First-principles data

Task: estimate the r2SCAN result for LaAuO2 [Immm].
Answer: bulk over shear modulus 3.13, longitudinal sound speed 3.85 km/s, transverse sound speed 1.82 km/s, mean sound speed 2.05 km/s, Debye temperature 230 K and minimum lattice thermal conductivity 0.59 W/(m K)

Task: estimate the HSE06 result for LiMnSb [P4/nmm].
Answer: theoretical band gap 1.01 eV

Task: estimate the GW (G0W0@r2SCAN) result for substitutional Bi on the Sn site (Bi_Sn) in ordered MgSn₀.₅Si₀.₅P₂ [I4̄] (1 in 8).
Answer: theoretical widest gap near the Fermi level 0.923 eV and theoretical gap between filled and empty levels 0.519 eV

Task: estimate the r2SCAN result for Ba₂Pt₄GeAs₃ [P4̄m2].
Answer: absorption of a small sphere in water (400 to 700 nm) 23 μm²/μm³ and absorption of a small sphere in water (700 to 1350 nm) 8.0 μm²/μm³